Calculated properties

Q: What does r2SCAN+U give for VCrSr$_{2}$O$_{6}$ [#225]?
A: The bandgap pressure coefficient α$_{P}$ is -14.2 meV/GPa, the computed band-gap deformation potential dE_g/d ln V is 2.64 eV, the computed change in the smallest direct energy gap per unit volumetric strain is 1.99 eV, the d(log moment)/d(log volume) is 0.34 and the modulus of hydrostatic compression is 185 GPa.

Q: What does DFT-r2SCAN give for CuBaSF [#129]?
A: The bandgap pressure coefficient α$_{P}$ is -0.7 meV/GPa, the computed band-gap deformation potential dE_g/d ln V is 0.05 eV, the computed change in the smallest direct energy gap per unit volumetric strain is 0.05 eV and the modulus of hydrostatic compression is 66.8 GPa.

Task: estimate the DFT-r2SCAN result for SrCa3La2Sb2O12 [P1].
Answer: bandgap pressure coefficient α$_{P}$ 60.4 meV/GPa, computed band-gap deformation potential dE_g/d ln V -8.05 eV, computed change in the smallest direct energy gap per unit volumetric strain -8.13 eV and modulus of hydrostatic compression 133 GPa

Task: estimate the r2SCAN+rVV10 result for AgC$_{3}$O$_{2}$N$_{4}$H$_{3}$ [#2].
Answer: bandgap pressure coefficient α$_{P}$ -68.2 meV/GPa, computed band-gap deformation potential dE_g/d ln V 1.37 eV, computed change in the smallest direct energy gap per unit volumetric strain 1.24 eV and modulus of hydrostatic compression 20.1 GPa

Task: estimate the DFT-r2SCAN result for CuSrBaO$_{3}$ [#44].
Answer: bandgap pressure coefficient α$_{P}$ 0.6 meV/GPa, computed band-gap deformation potential dE_g/d ln V -0.06 eV, computed change in the smallest direct energy gap per unit volumetric strain -0.13 eV, d(log moment)/d(log volume) 0.09 and modulus of hydrostatic compression 97.3 GPa

Q: What does DFT-r2SCAN give for K3CuO2 [P41212]?
A: The bandgap pressure coefficient α$_{P}$ is 116 meV/GPa, the computed band-gap deformation potential dE_g/d ln V is -3.80 eV, the computed change in the smallest direct energy gap per unit volumetric strain is -3.80 eV and the modulus of hydrostatic compression is 32.9 GPa.

Task: estimate the DFT-r2SCAN result for stannite InZn$_{2}$CuS$_{4}$ [#121].
Answer: bandgap pressure coefficient α$_{P}$ 55.2 meV/GPa, computed band-gap deformation potential dE_g/d ln V -4.22 eV, computed change in the smallest direct energy gap per unit volumetric strain -4.22 eV and modulus of hydrostatic compression 76.4 GPa

Task: estimate the DFT-r2SCAN result for CaMgNiH4 [P213].
Answer: bandgap pressure coefficient α$_{P}$ 19.1 meV/GPa, computed band-gap deformation potential dE_g/d ln V -0.97 eV, computed change in the smallest direct energy gap per unit volumetric strain -1.06 eV and modulus of hydrostatic compression 50.8 GPa

Task: estimate the DFT-r2SCAN result for WSr$_{3}$O$_{6}$ [#148].
Answer: bandgap pressure coefficient α$_{P}$ 17.3 meV/GPa, computed band-gap deformation potential dE_g/d ln V -1.78 eV, computed change in the smallest direct energy gap per unit volumetric strain -1.78 eV and modulus of hydrostatic compression 103 GPa

Task: estimate the r2SCAN+U result for CrK$_{3}$O$_{4}$ [#42].
Answer: bandgap pressure coefficient α$_{P}$ -1.1 meV/GPa, computed band-gap deformation potential dE_g/d ln V 0.04 eV, computed change in the smallest direct energy gap per unit volumetric strain -0.13 eV, d(log moment)/d(log volume) 0.07 and modulus of hydrostatic compression 34.1 GPa

Q: What does r2SCAN+rVV10 give for AlBiBa$_{2}$S$_{5}$ [#36]?
A: The bandgap pressure coefficient α$_{P}$ is -17.4 meV/GPa, the computed band-gap deformation potential dE_g/d ln V is 0.82 eV, the computed change in the smallest direct energy gap per unit volumetric strain is 0.39 eV and the modulus of hydrostatic compression is 46.8 GPa.

Task: estimate the r2SCAN+rVV10 result for AuCs$_{3}$S$_{2}$ [#167].
Answer: bandgap pressure coefficient α$_{P}$ 135 meV/GPa, computed band-gap deformation potential dE_g/d ln V -2.63 eV, computed change in the smallest direct energy gap per unit volumetric strain -2.63 eV and modulus of hydrostatic compression 19.4 GPa